Computed values

Dy4GaSbS9 [Aea2] by HSE => unit cell volume 2624 Å³, number of atoms in the cell 120, volume per atom 21.87 Å³
Sn2Ge2Se2STe [Pm] by rev-vdW-DF2 => unit cell volume 211.5 Å³, number of formula units Z 1
NaGaTe2 [I4/mcm] by r²SCAN => unit cell volume 463.1 Å³, number of atoms in the cell 16
ScGe2SbTe5 [Cm] by PET-OMat-S (machine-learned potential) => unit cell volume (Z = 2) 561.7 Å³
WFe2ScN [P4/mmm] by r²SCAN => unit cell volume (5 atoms) 65.00 Å³
WMoPt2 [Cmmm] by PET-OMAD-S (machine-learned potential) => unit cell volume 119.6 Å³, number of formula units Z 2
Fr3Rb2AuSb2 [R-3m] by r2SCAN+rVV10 => unit cell volume (hexagonal axes) 1035 Å³, number of formula units Z 3
Sr4LaTe5 [I4/mmm] by r2SCAN+rVV10 => unit cell volume (Z = 2) 722.0 Å³, volume per atom 36.10 Å³
NbRhZn [P-62m] by r²SCAN => unit cell volume 135.1 Å³, number of formula units Z 3
Y6Rh5Ga [Immm] by r2SCAN+rVV10 => unit cell volume (Z = 2) 484.3 Å³
SrIr2Si2 [I4/mmm] by r²SCAN => unit cell volume (Z = 2) 178.3 Å³
Fr2KLaI6 [Fm-3m] by r²SCAN => unit cell volume (40 atoms) 2182 Å³
Ca2Mg3Cu [R-3m] by OFR2 => unit cell volume (hexagonal axes) 437.8 Å³, number of atoms in the cell 18
wurtzite BP [P63mc] by PBEsol+D3(BJ) => unit cell volume 45.98 Å³, number of atoms in the cell 4
CdIr3 [Imm2] by HSE12 => unit cell volume 119.3 Å³, number of atoms in the cell 8
zinc-blende GaAs [F-43m] by revPBE => unit cell volume (Z = 4) 195.9 Å³